{"formula": "a-Ta0.72Zr0.28O2.36", "xc": "r2SCAN with HSE06's shift", "remark": "a learned potential made the glass", "calculated Tauc gap [eV]": 4.725, "n(633 nm)": 2.149}
{"formula": "a-Ge0.1Sb0.08Te0.82", "xc": "r2SCAN with HSE06's shift", "remark": "a learned potential made the glass; this method failed a lab check: Tauc gap, between like materials", "calculated Tauc gap [eV]": 0.526}
{"formula": "amorphous Al75Si25 oxynitride with 11% N", "xc": "r2SCAN with HSE06's shift", "remark": "a learned potential made the glass", "calculated Tauc gap [eV]": 5.589, "n(633 nm)": 1.685}
{"formula": "a-Hf0.79Ti0.12Zr0.09O2", "xc": "r2SCAN with HSE06's shift", "remark": "a learned potential made the glass", "calculated Tauc gap [eV]": 4.363, "n(633 nm)": 2.162}
{"formula": "a-Si0.54Y0.29Ca0.17O1.685", "xc": "r2SCAN with HSE06's shift", "remark": "a learned potential made the glass", "calculated Tauc gap [eV]": 6.464, "n(633 nm)": 1.681}
{"formula": "a-P0.12Se0.88", "xc": "r2SCAN with HSE06's shift", "remark": "a learned potential made the glass; this method failed a lab check: Tauc gap, between like materials", "calculated Tauc gap [eV]": 1.525}
{"formula": "a-Al0.48Y0.37Hf0.15O1.575", "xc": "r2SCAN with HSE06's shift", "remark": "a learned potential made the glass", "calculated Tauc gap [eV]": 5.816, "n(633 nm)": 1.873}
{"formula": "a-Ge0.28As0.27Te0.2Se0.25", "xc": "r2SCAN with HSE06's shift", "remark": "a learned potential made the glass; this method failed a lab check: Tauc gap, between like materials", "calculated Tauc gap [eV]": 0.864}
{"formula": "amorphous Ta58Ti42 oxide", "xc": "r2SCAN with HSE06's shift", "remark": "a learned potential made the glass", "calculated Tauc gap [eV]": 4.276, "n(633 nm)": 2.222}
{"formula": "amorphous Al91Hf9 oxide", "xc": "r2SCAN with HSE06's shift", "remark": "a learned potential made the glass", "calculated Tauc gap [eV]": 6.012, "n(633 nm)": 1.724}
{"formula": "amorphous Si20S53Te27", "xc": "r2SCAN with HSE06's shift", "remark": "a learned potential made the glass; this method failed a lab check: Tauc gap, between like materials", "calculated Tauc gap [eV]": 1.132}
{"formula": "amorphous silicon aluminum oxynitride (Al/(Si+Al) = 0.47, N/(N+O) = 0.5)", "xc": "r2SCAN with HSE06's shift", "remark": "a learned potential made the glass", "calculated Tauc gap [eV]": 4.995, "n(633 nm)": 1.832}